When hexagonal RbCuSe (P-6m2, hexagonal) is calculated with r2SCAN+rVV10, the unit cell volume (3 atoms) is 76.53 Å³.
We ran SevenNet-l3i5 (machine-learned potential) on rhombohedral Ta3Nb3Fe7 (R3m, rhombohedral) and found that its unit cell volume (hexagonal axes) is 550.8 Å³ and its number of formula units Z is 3.